DFT results

compound	space group	system	functional	remark	result
inverse spinel magnesium gallate	P4_122, tetragonal	Al at the Mg position (Al_Mg)	r2SCAN with HSE06 band edges	further charges may be stable	(1+/0) charge transition level above the VBM 4.71 eV; (1+/0) charge transition level below the CBM 0.04 eV
MgYLu2O	P4/mmm	-	r2SCAN	-	c-axis resistivity–mean free path product 16.49 10⁻¹⁶ Ω m²
BaTiO3	Amm2	O vacancy, site 4e at 0.5 0.24 0.27	HSE06	further charges may be stable; By its imaginary polar vibration the perfect crystal would distort at 0 K, and these numbers are for the undistorted form	(2+/1+) charge transition level above the VBM 3.34 eV; (2+/1+) charge transition level below the CBM 0.57 eV
PtCuAu	Cmcm, orthorhombic	-	r2SCAN	-	ε′(633 nm) -9.8; Im(ε) at 633 nm 19
Sc5GaSb2	I4/mcm, tetragonal	-	r2SCAN	-	total spin magnetic moment with spin-orbit coupling 4.05 μB per formula unit
silicon	-	substitutional Cu atom (Cu_Si), optimal growth conditions for forming the defect	r2SCAN with HSE06 band edges	-	E_form at the VBM (q = -1) 3.06 eV; E_form at the VBM (q = -2) 4.18 eV; E_form at the VBM (q = -3) 5.82 eV
stannite Cu2HgSiTe4	I-42m	(001) surface	r2SCAN	-	surface ionization energy 4.75 eV
YSc4Cu5	P4/mmm, tetragonal	-	r2SCAN	-	wavelength of the dip in R(λ) 450 nm; minimum reflectance of the dip 30 %
RbCdAsBr3Cl3	P1, triclinic	-	PBEsol	-	lowest zone-centre optic mode frequency (negative when imaginary) 28.97 cm-1; mean high-frequency relative permittivity 3.555; directionally averaged long-wavelength refractive index 1.885
Sr3ZnNb2O9	P-3m1	-	r2SCAN	-	elastic stiffness C11 260 GPa; elastic stiffness C12 110 GPa; elastic stiffness C13 101 GPa; elastic stiffness C33 274 GPa; elastic stiffness C44 55.7 GPa; elastic stiffness C14 15.8 GPa
β-gallium(III) selenide	-	mobile electrons	r2SCAN+SOC	-	peak τ-scaled power factor σS²/τ at 300 K under the constraint abs(S) ≥ 100 μV K⁻¹ 1.7 ×10¹⁰ W/(m K² s); peak τ-scaled power factor σS²/τ at 600 K under the constraint abs(S) ≥ 100 μV K⁻¹ 19 ×10¹⁰ W/(m K² s)
Sb2SnSe5	P1, triclinic	-	rVV10	-	lowest zone-centre optic mode frequency (negative when imaginary) 33.38 cm-1